Calculated properties

Q: What does r2SCAN give for Fe5Ga2Si(100) surface (I4/mmm) (outermost layer Fe5Ga2Si, subsurface Fe5Ga2Si)?
A: The tensile surface stress averaged over directions is 2.4 N/m.

Q: What does PBEsol+SOC give for CrPd6Au2 (C2/m)?
A: The net moment is 0.36 μB/atom.

Q: What does HSE06 give for Cs2V2O6·H2O (Pbcm)?
A: The calculated least direct gap is 4.70 eV and the calculated band gap with spin-orbit coupling is 4.70 eV.

Q: What does r2SCAN give for K2ThNpO6 (Fm-3m)?
A: The energy of formation is -3.10 eV/atom.

Task: estimate the r2SCAN with HSE06 band edges result for Li at the Mg position in MgCd7O8 (P3m1) (growth conditions giving the lowest defect formation energy).
Answer: formation energy with Fermi level at valence band top (charge +1) 1.57 eV, formation energy with Fermi level at valence band top (charge 0) 1.76 eV and formation energy with Fermi level at valence band top (charge -1) 2.14 eV

Q: What does r2SCAN+rVV10 give for amorphous Ag9As5In14Se72 (remark: a learned potential made the glass; this method failed its lab check; its conductivities tend to be low)?
A: The Allen-Feldman thermal conductivity at 300 K is 0.167 W/(m K) and the thermal diffusivity at 300 K is 0.114 mm²/s.

Task: estimate the r2SCAN result for ZrRhCu2 (I-4m2).
Answer: field gradient Vzz (Zr) -2.88 ×10²¹ V/m², field gradient's asymmetry (Zr) 0.00, quadrupole coupling size (Zr) 12.3 MHz, highest NQR line (Zr) 3.68 MHz, field gradient Vzz (Rh) 1.07 ×10²¹ V/m² and field gradient's asymmetry (Rh) 0.00

Q: What does HSE06 give for S at the O position in TiO2(B) (Wyckoff position 4i (0.13, 0, 0.5)) (remark: further charges may be stable)?
A: The transition level above valence band (+4/+2) is 2.37 eV, the transition level below conduction band (+4/+2) is 2.01 eV, the transition level above valence band (+2/0) is 2.77 eV and the transition level below conduction band (+2/0) is 1.60 eV.